VFe₂Al [Fm3̄m, No. 225] / SevenNet-l3i5 (machine-learned potential) / volume of the conventional unit cell 186.0 Å³ / number of formula units Z 4